Computed values

Crystal  Symmetry  System  Functional  Remark  Result
Al3Os on an amorphous ZrO2 substrate  -  -  r2SCAN  a learned potential made the glass  vacuum work function of the separated metal slab 4.093 eV; unrelaxed work of separation 2.393 J/m^2
C15H19AgBrN3O  P-1  -  r²SCAN+rVV10  -  energy above the convex hull 200 meV atom⁻¹; atomization energy per atom 4.65 eV/atom; ρ 1.92 g/cc
HfZrRu2As2  P-4m2  -  PET-OMAD-S (machine-learned potential)  without LO-TO splitting  highest Γ-point phonon frequency 206 cm-1
cubic double perovskite Ba2BiSbO6  -  -  r2SCAN  -  average Ba Bader charge 1.60 e; average Bi Bader charge 2.02 e; average Sb Bader charge 3.01 e; average O Bader charge -1.37 e
Rh9PdPt2  P4/mmm  -  r2SCAN  -  bulk resistivity times mean free path along the axis where the product is largest 4.95 ×10⁻¹⁶ Ω m²; spin polarization of the current -10 %
LuScO3  P6_3cm  -  r2SCAN  signs depend on the cell's orientation  ionic part of the EO coefficient r33 -1.72 pm/V; ionic part of the EO coefficient r13 0.49 pm/V; ionic part of the EO coefficient r51 0.46 pm/V
PuSbSe  P4/nmm  -  HSE06  -  calculated band gap Eg 0.00 eV
Ba5SrTe6  C2/m  electrons as charge carriers  r²SCAN + spin-orbit coupling  -  thermoelectric power at 600 K and a carrier density of 1e+18 cm⁻³ -577 uV/K; thermoelectric power at 600 K and a carrier density of 1e+19 cm⁻³ -380 uV/K; thermoelectric power at 600 K and a carrier density of 1e+20 cm⁻³ -190 uV/K; thermoelectric power at 600 K and a carrier density of 1e+21 cm⁻³ -55 uV/K
C12H14F3NO4SSn  P-1  -  r²SCAN+rVV10  -  average F Bader charge -0.67 e
C28H32N16  P-1  -  r²SCAN+rVV10  -  energy above the convex hull 244 meV atom⁻¹; atomization energy per atom 4.80 eV/atom; ρ 1.46 g/cc
KZnBe3F9  P-6c2  -  r2SCAN  -  energy above the convex hull 0.0 meV atom⁻¹; atomization energy per atom 4.82 eV/atom; ρ 2.79 g/cc
CdSe0.743S0.257  F-43m  random alloy  r²SCAN+rVV10  -  ΔH_mix 2.8 meV atom⁻¹; regular solution parameter Ω 0.029 eV per shared site; ρ 5.42 g/cc; volume in excess of the Vegard's law prediction -0.1 %
film of cubic NdS(100) on W(110) [Im-3m]  -  -  r²SCAN+rVV10  -  work of separation 1.85 J/m^2; shortest interfacial contact distance 2.93 Å; work function difference (NdS minus W) -2.45 eV
Sr2ScGaS5  Cmc2_1  Si-on-Ga substitution (Si_Ga)  r²SCAN with HSE06 band edges  -  zero-phonon energy for hole capture at a centre of charge 0 2.39 eV; dFC (hole capture, initial charge state 0) 0.39 eV; mean phonon energy of the q → q + 1 hole-capture transition with q = 0 40 meV; lower bound to the Huang-Rhys S factor for hole capture at a centre in charge state 0 9.7; classical activation energy for non-radiative capture of a hole by the defect with charge 0 2.61 eV; emission peak energy for radiative hole capture in charge state 0 2.01 eV
YInIr2O7  Imma  -  PBEsol  -  bulk modulus B 212 GPa
NaIBr3  P-1  -  r²SCAN+rVV10  -  electric field gradient (EFG) Vzz at sodium nuclei -0.65 ×10²¹ V/m²; ηQ(Na) 0.44; magnitude of the Na quadrupole coupling constant 1.63 MHz; highest nuclear quadrupole resonance frequency of sodium 0.842 MHz; electric field gradient (EFG) Vzz at iodine nuclei 152 ×10²¹ V/m²; ηQ(I) 0.30
PdRhF6  R-3  -  r²SCAN shifted to the HSE06 gap  -  refractive index perpendicular to the c axis at 589 nm 2.28; real part of the refractive index for E ∥ c at 589 nm 3.01
Ag2InGaTe4  I-4  -  HSE06  -  total magnetic moment per atom 0.00 μB per atom
HoMnPS  Pnma  -  r²SCAN+rVV10  -  ρ 5.42 g/cc; signed distance to the hull of all other phases (positive above) 66 meV atom⁻¹
V3Ru4Cu  R-3m  99Ru Mössbauer spectrum  r2SCAN  -  average isomer shift relative to Ru metal -0.01 mm/s
GaAl3BAs5  R3m  (0001) plane strained biaxially by -2.25%  HSE06  -  lowest optical phonon frequency at Γ (imaginary shown as negative) 51.08 cm-1
MgPbGeO4  Pmc2_1  -  HSE06  doubtful  calculated minimum direct band gap 0.588 eV
BaSnO3  R-3  -  r2SCAN  -  stiffness matrix element C15 14.2 GPa
CsMnGaF7  C2  -  r²SCAN+U  -  bulk modulus B 46 GPa
Ag2PbGeS4  Ama2  -  r²SCAN + spin-orbit coupling  The undoped crystal's own electrons and holes change the coefficient by 10 μV/K or more up to 10¹⁸ per cm³ at 900 K, and the second set's often at heavier doping and lower temperature too. Those values hang on the gap, and on giving electrons and holes the same relaxation time. r2SCAN usually makes a gap too narrow  S_undoped(900 K) with DOS scattering -36 uV/K
MnFe2Ru  P4/mmm  -  r2SCAN  -  modulus of rigidity 86 GPa; E-modulus 221 GPa
RaAu2F12  P-4m2  -  r²SCAN+rVV10  -  distance between the nearest gold and fluorine atoms 1.89 Å; distance between the nearest radium and fluorine atoms 2.86 Å
Sr10Au5Bi2Sb3  I4/mmm  temperature: 600, bands: hse06, carriers: electrons, doping: 19  strained cells' levels (r²SCAN, without spin-orbit coupling)  -  conduction-band deformation potential 3.3 eV
PrCo4B  P6/mmm  -  r2SCAN  -  site-projected moment m(B), neglecting 4f moments -0.08 μ_B
YbCu4In  F-43m  -  r2SCAN  -  formation energy from the elements -0.26 eV/atom
MoSSe/PtSeTe heterobilayer  -  -  r²SCAN+rVV10 with HSE06 band edges  -  conduction band step from PtSeTe to MoSSe 0.0956 eV
Rb2Al2P2S9  Pmn21  -  r²SCAN+rVV10  -  distance between the nearest phosphorus and sulfur atoms 1.96 Å; distance between the nearest aluminum and sulfur atoms 2.19 Å; distance between the nearest rubidium and sulfur atoms 3.39 Å